Calculated properties

Crystal  Space group  Case  Method  Remark  Result
GaP  -  point defect H_{i}  hybrid DFT (HSE06)  -  net spin moment at charge +1 0 μ_B; net spin moment at charge -1 0 μ_B
ZrHfO4  Pc, monoclinic  point defect Mg_{Hf}, long-range-ordered alloy  hybrid DFT (HSE06)  the host may rearrange around Mg_Hf(0)  net spin moment at charge 0 0 μ_B
alpha-quartz SiO2  P3_221, trigonal  S_{O}-Cu_{i} associate  hybrid DFT (HSE06)  S_O–Cu_i(+2) is lower with its parts further apart  net spin moment at charge +2 1 μ_B
β-Ga2O3  C2/m  S on O's site next to a vacancy of Ga  hybrid DFT (HSE06)  S_O–v_Ga(+3) can rearrange into a lower defect; S_O–v_Ga can rearrange into a lower defect  net spin moment at charge +3 0 μ_B
diamond (C)  -  Sn_{C}-Sn_{C} associate  hybrid DFT (HSE06)  Sn_C–Sn_C(+1) may not be converged  net spin moment at charge +1 1 μ_B
CuAu-I ordered GaInAs2  P-4m2, tetragonal  Sn_{In}-Zn_{Ga} associate, long-range-ordered alloy  hybrid DFT (HSE06)  -  net spin moment at charge 0 0 μ_B
beta-Si3N4  -  Mg_{Si}-O_{i} associate  hybrid DFT (HSE06)  Mg_Si–O_i(+1) can rearrange into a lower defect; Mg_Si–O_i can rearrange into a lower defect  net spin moment at charge +1 1 μ_B
diamond-cubic Ge  Fd-3m  Sn on Ge's site next to interstitial O  hybrid DFT (HSE06)  -  net spin moment at charge 0 0 μ_B
alpha-quartz GeO2  P3121  N on O's site next to a vacancy of O  hybrid DFT (HSE06)  N_O–v_O(+1) has rearranged away from the named sites  net spin moment at charge +1 0 μ_B
monoclinic HfO2  P2_1/c, monoclinic  N_{O}-N_{O} associate  hybrid DFT (HSE06)  N_O–N_O(+6) may not be converged  net spin moment at charge +6 0 μ_B
4H-SiC  P6_3mc, hexagonal  N_{C}-S_{C} associate  hybrid DFT (HSE06)  -  net spin moment at charge +3 0 μ_B; net spin moment at charge +2 1 μ_B; net spin moment at charge +1 0 μ_B; net spin moment at charge 0 1 μ_B
h-BN  -  C_{B}-H_{i} associate  hybrid DFT (HSE06)  -  net spin moment at charge +2 0 μ_B; net spin moment at charge 0 0 μ_B
cuprite Cu2O  -  point defect Na_{Cu}  hybrid DFT (HSE06)  -  net spin moment at charge 0 0 μ_B